Computed values

Task: estimate the self-consistent phonons (a learned potential corrected by r²SCAN+rVV10, on DFT's structure as the potential relaxed it when warm) result for rock-salt PbTe (Fm-3m).
Answer: dynamical stabilization temperature (SCPH, r2SCAN-corrected potential) 0.0 K, lowest cell-doubling ω<sub>static</sub> (SCPH, 300 K, r2SCAN-corrected MLP) 26 cm^-1, static frequency of the lowest optical mode at the zone's centre at 300 K by SCPH as relaxed by a learned potential corrected to r2SCAN+rVV10 (negative if imaginary) 41 cm⁻¹, SCPH static frequency of the lowest Γ-point optical mode (if polar) at room temperature with an r2SCAN-corrected MLIP 41 cm^-1, lowest static phonon frequency in the supercell at room temperature (SCPH, r2SCAN-corrected potential) 20 cm^-1 and vibrational entropy at room temperature from SCPH with an r2SCAN-corrected machine-learning potential 108.8 J/(mol K)
As measured, PbTe (Fm-3m) has a standard entropy of 110 J/(mol K) (altaite, 298.15 K).